DFT results

1. PtSTe/MoSSe vdW heterojunction: r²SCAN+rVV10 with HSE06 band edges CBM of PtSTe relative to MoSSe -0.132 eV
2. MgBr2/CdPSe3 vdW heterojunction: r²SCAN+rVV10 with HSE06 band edges CBM of MgBr2 relative to CdPSe3 1.70 eV
3. PtSeTe/WS2 vdW heterojunction: r²SCAN+rVV10 with HSE06 band edges CBM of PtSeTe relative to WS2 0.0416 eV
4. WTeS/MoTeS vdW heterojunction: r²SCAN+rVV10 with HSE06 band edges CBM of WTeS relative to MoTeS 0.321 eV
5. MoSe2/ZrSSe vdW heterojunction: r²SCAN+rVV10 with HSE06 band edges CBM of MoSe2 relative to ZrSSe 1.08 eV
6. SnS2 on HfNCl: r²SCAN+rVV10 with HSE06 band edges CBM of SnS2 relative to HfNCl -0.830 eV
7. ZrSe2/WSe2 vdW heterojunction: r²SCAN+rVV10 with HSE06 band edges CBM of ZrSe2 relative to WSe2 -1.356 eV
8. SnS/InSe vdW heterojunction: r²SCAN+rVV10 with HSE06 band edges CBM of SnS relative to InSe 1.06 eV